compound  space group  functional  rms vibrational amplitude of Li in the a direction at 298 K [Å]  rms displacement of Li along the b axis at 298 K [Å]  square root of the c-axis mean-square displacement (MSD) of Li at 298 K [Å]  rms vibrational amplitude of V in the a direction at 298 K [Å]  rms displacement of V along the b axis at 298 K [Å]  square root of the c-axis mean-square displacement (MSD) of V at 298 K [Å]
LiVCl4  P-1, no. 2  r2SCAN+U+rVV10  0.145  0.150  0.197  0.096  0.107  0.127